Compound, Symmetry, Theory, Result
NiMn4O5, R-3m, r2SCAN+U, "conventional cell volume (hexagonal axes, 30 atoms) 316.5 Å³"
dhcp palladium, P63/mmc, EAM (force field), conventional cell volume 59.10 Å³; number of atoms in the cell 4; volume per atom 14.77 Å³
Pd2PtGe2, Cmc21, PET-MAD-S 1.6 (machine-learned potential), volume of the unit cell 318.0 Å³; number of formula units Z 4
TaV5, P-3m1, DFT-r2SCAN, unit cell volume 84.89 Å³; number of formula units Z 1
Ag8Ga, I4/mmm, PET-OMat-S (machine-learned potential), unit cell volume 318.8 Å³; number of atoms in the cell 18
ZnSn, P-6m2, rMS-RPBEl, volume of the unit cell (2 atoms) 43.50 Å³; volume per atom 21.75 Å³
Zr4GaSiC2, P-6m2, WC, unit-cell volume (Z = 1) 129.6 Å³
Cu2ZnSiS2Te2, Fmm2, DFT-r2SCAN, volume of the conventional unit cell 704.9 Å³; number of atoms in the cell 32; volume per atom 22.03 Å³